Compound & Space group & System & Functional & Remark & Result \\
\hline
rhombohedral IrLa$_6$O$_{12}$(10$\bar{1}$1) surface & R$\bar{3}$ & outermost layer O, subsurface LaO, from the bulk band edges & HSE06 & - & surface electron affinity (EA) 3.71 eV \\
monoclinic ordered SnS$_{0.5}$Se$_{1.5}$ & C2 & - & PBEsol & doubtful & static k value 13.7 \\
baddeleyite-type niobium oxynitride & - & - & Meep, on r2SCAN with the gap of HSE06 & - & metalens zone efficiency at 532 nm 81 % \\
Ni5Cu2Zn2 & C2/m & - & r2SCAN & - & bulk modulus B 181 GPa \\
Na2SiO3 & Cmc21 & at 600 K & r2SCAN & - & lattice thermal conductivity (k$_L$) 3.0 W/(m·K); lattice thermal conductivity κ$_l$ in the absence of isotopic disorder 3.0 W/(m·K); lattice thermal conductivity including grain-boundary scattering (100 nm grains) 2.6 W/(m·K); phononic thermal diffusivity 1.0 mm²/s; isochoric heat capacity Cv 2.93 MJ/(m³ K); heat-capacity-weighted relative anharmonic linewidth (% of phonon frequency) 6.0 \\
ZrGe$_2$/BeTe(001) & - & - & r2SCAN & - & interfacial energy 0.21 J m⁻² \\
orthorhombic In$_2$SrSe$_4$ & Fddd & - & r2SCANh & - & formation enthalpy -1.26 eV per atom \\
monoclinic InZn$_5$Mg$_6$ & P2/m & - & r2SCAN & - & optical dielectric constant (real part, 633 nm) -22; imaginary relative permittivity (2nk) at 633 nm 10 \\